CoNiAl2 (P4/mmm) by r²SCAN => total magnetic moment 0.71 μB/formula unit
Mg2GaAlO5 (Cc) by r²SCAN => total magnetic moment 0.00 μB/formula unit
CuCdSb (F-43m) by r²SCAN => total magnetization 0.00 μB per formula unit
CaPd2Zn2 (I4/mmm) by r²SCAN => net moment per formula unit 0.00 μB
InTaN2 (Pbca) by r²SCAN => total spin moment 0.00 μB/formula unit
BaAl4S7 (Fmm2) by r²SCANh => total magnetic moment per formula unit 0.00 μB
Fe2PtPd (P4/mmm) by r²SCAN => total spin moment 7.09 μB/formula unit
Al4C2SeS (I-4) by rev-vdW-DF2 => total spin moment per formula unit 0.00 μB
NbV3O8 (Cm) by r²SCAN (remark: other calculations of this phase find no net moment) => total magnetization per formula unit 4.00 μ_B
Pd5HgP (P4/mmm) by r²SCAN => net magnetic moment 0.00 μB/formula unit
Sr2ScOsO6 (P-1) by r²SCAN => magnetic moment per formula unit 0.00 μB
RuFeO3 (R3c) by GAM (remark: doubtful: the cell isn't fully relaxed; another spin order may be lower) => total magnetization 6.0 μB per formula unit
BaCr2Si2O7 (Pnma) by r²SCAN+U => total magnetization 0.00 μB per formula unit
MnNi5 (Cmmm) by BEEF-vdW => net magnetic moment 6.14 μB/formula unit
Cs2SrVI6 (P21/c) by GGA-PBE => total magnetic moment 0.00 μB per formula unit
TaAlB4 (P6/mmm) by GGA-PBEsol => total spin moment 0.00 μB/formula unit
V5MnFe4 (P4/mmm) by GGA-PBEsol (remark: doubtful; another spin order may be lower) => magnetic moment per formula unit 2.87 μB
PbS (I41/amd) by r²SCAN+rVV10 => total spin moment 0.00 μB per formula unit
Sr2CaCl6 (P-62m) by r²SCAN => net moment 0.00 μB/formula unit
ZrNi8Au3 (R3m) by r²SCAN => total magnetic moment per formula unit 3.0 μB
Zr2Nb5Zn (R-3m) by r²SCAN => net moment 0.00 μB/formula unit
Y3CuO6 (P-1) by r²SCAN+U => total magnetic moment 0.00 μB/formula unit
MgAl2P2S (P63mc) by HSE => total magnetic moment 0.00 μB per formula unit
alpha-BiTaO4 by HSE => total magnetization per formula unit 0.00 μ_B